First-principles data

When orthorhombic BaPd(010) on tetragonal CuAlS₂(101) is calculated with r2SCAN+rVV10, the shortest distance across is 2.41 Å and the interface dipole is -1.63 eV.
We ran r2SCAN+rVV10 on hexagonal Nb₄AlC₃(0001) on tetragonal AlInAs₂(112) [zincblende (110)] and found that its shortest distance across is 2.60 Å and its interface dipole is 0.319 eV.
When α-Ti₃AlC₂(0001) on B3 AlSb(100) is calculated with r2SCAN+rVV10, the shortest distance across is 2.67 Å and the interface dipole is 0.440 eV.
We ran r2SCAN+rVV10 on cubic Ir(100) on tetragonal BaWO₄(112), coincidence cell 4 and found that its shortest distance across is 2.04 Å and its interface dipole is 1.29 eV.
We ran r2SCAN+rVV10 on hexagonal NbN(101̄0) on rhombohedral NaTlO₂(101̄4) and found that its shortest distance across is 1.85 Å and its interface dipole is 1.69 eV.
When Pnma PdGe(111) on Fm-3m ThO2(111) is calculated with r2SCAN+rVV10, the shortest distance across is 2.19 Å and the interface dipole is 0.85 eV.
When P-6c2 BaTiSi3O9(0001) on I-42d CdSnP2(101) is calculated with r2SCAN+rVV10, the shortest distance across is 1.61 Å and the interface dipole is 1.69 eV.
We ran r2SCAN+rVV10 on anti-ThCr2Si2-type La₂BiO₂(103) on tetragonal KInTe₂(211) and found that its shortest distance across is 2.14 Å and its interface dipole is -0.29 eV.